Calculated properties

[r2SCAN meta-GGA] monoclinic Cu2In2S3Te(3 0 -1) surface in C2, no. 5: surface energy σ = 0.5 J m-2